DFT results

formula  symmetry  system  method  remark  result
rhombohedral LaAlO3  R-3c  Hf on Al's site next to a vacancy of O  HSE06  -  net spin moment (charge +3) 0 μB; net spin moment (charge +2) 1 μB; net spin moment (charge +1) 0 μB
monoclinic hafnium oxide  P2₁/c, no. 14  Hf vacancy next to a substitutional Ti impurity at the Hf site  HSE06  some electrons of Ti_Hf–v_Hf(-5) may be the host's own; Ti_Hf–v_Hf(-5) may not be converged; Ti_Hf–v_Hf can rearrange into a lower defect  net spin moment (charge -5) 1 μB